Crystal	Symmetry	System	Method	Result
MgMnTe2 (magnesium manganese telluride)	P-4m2, no. 115	-	r2SCAN+rVV10	electron density of states mass 3.2 m_e; effective density of conduction states at 300 K 1.5e+20 per cm³; distance to the next conduction band of its spin 0.01 eV; hole mass 1.9 m_e; hole density of states mass 3.4 m_e; effective density of valence states at 300 K 1.6e+20 per cm³
Ni0.5Zn0.5Pt	P4/mmm, no. 123	configurationally random alloy	DFT-r2SCAN	volume 13.7 Å³ per atom
Ru2TiGe	P4/mmm	-	DFT-r2SCAN	field gradient Vzz (Ru) 3.91 ×10²¹ V/m²; field gradient's asymmetry (Ru) 0.59; quadrupole coupling size (Ru) 43.5 MHz; highest NQR line (Ru) 12.3 MHz; field gradient Vzz (Ti) -2.67 ×10²¹ V/m²; field gradient's asymmetry (Ti) 0.00
ordered Cs0.5Na0.5GaCl4	R-3, no. 148	-	r2SCAN+rVV10	energy of formation -1.78 eV per atom
C4H8Cl2GeO2	C2/c	holes	r2SCAN+SOC	highest power factor over relaxation time (300 K) 14 ×10¹⁰ W/(m K² s); highest power factor over relaxation time (600 K) 23 ×10¹⁰ W/(m K² s); highest power factor over relaxation time (900 K) 25 ×10¹⁰ W/(m K² s)
1T-CrSe2	-	-	r2SCAN+rVV10	mean Bader charge (Cr) 1.20 e; mean Bader charge (Se) -0.60 e
La3SiN	P4/mbm, no. 127	-	r2SCAN+rVV10	spin polarisation at Fermi level 2 %
Ra2Ge (radium germanide)	Pnma, no. 62	-	DFT-r2SCAN	absorption of a small sphere in water (400 to 700 nm) 16 μm²/μm³; absorption of a small sphere in water (700 to 1350 nm) 2.9 μm²/μm³
intermetallic Ta12V	R-3m, no. 166	-	DFT-r2SCAN	reflectance (450 nm) 57 %; reflectance (550 nm) 60 %; reflectance (633 nm) 61 %; reflectance (650 nm) 61 %
Y6C2O	C2/m, no. 12	-	r2SCAN+rVV10	absorption of a small sphere in water (400 to 700 nm) 23 μm²/μm³; absorption of a small sphere in water (700 to 1350 nm) 10 μm²/μm³
CuSbSe(1 0 0) surface	Pnma, no. 62	-	DFT-r2SCAN	surface energy 0.36 J/m²
intermetallic Mg2InBi2	P2_1/m, no. 11	-	r2SCAN+rVV10	mean Bader basin volume (Mg) 7.9 Å³; mean Bader basin volume (In) 28.8 Å³; mean Bader basin volume (Bi) 46.9 Å³
Ca3Co2Si4O14	C2/c	-	r2SCAN+U shifted to the HSE06 gap	refractive index at 589 nm (perpendicular to the bc plane) 1.80; refractive index at 589 nm (along b) 1.85; refractive index at 589 nm (along c) 1.99
double perovskite Ba2LuSbO6	-	valence-band holes	r2SCAN+SOC	Seebeck coefficient at 300 K (doping 1e+18 per cm³) 797 μV/K; Seebeck coefficient at 300 K (doping 1e+19 per cm³) 599 μV/K; Seebeck coefficient at 300 K (doping 1e+20 per cm³) 400 μV/K; Seebeck coefficient at 300 K (doping 1e+21 per cm³) 204 μV/K
ordered CdSe0.6Te0.4	Imm2, no. 44	under biaxial strain of -1.6% in the (010) plane	DFT-r2SCAN	lowest optical phonon at the zone centre (negative if imaginary) 30.21 cm⁻¹
MgIn2SnAs4 (magnesium indium tin arsenide)	I-42m, no. 121	under biaxial strain of +1.5% in the (001) plane, other dimensions fixed	DFT-PBEsol	lowest optical phonon at the zone centre (negative if imaginary) 56.92 cm⁻¹